crystal & symmetry & theory & result \\
\hline
NiO5V2 & C2/c & r2SCAN+U & cell volume (32 atoms) 323.5 Å³; volume per atom 10.11 Å³ \\
GaN2Sc & P2/m & PET-MAD-S 1.6 (machine-learned potential) & cell volume V 124.7 Å³; number of formula units Z 3 \\
GaLaN2 & P21/c & PBE & conventional cell volume (Z = 4) 249.3 Å³ \\
Co3MnPt12 & P4/mmm & r2SCAN & cell volume V 233.9 Å³; number of atoms in the cell 16 \\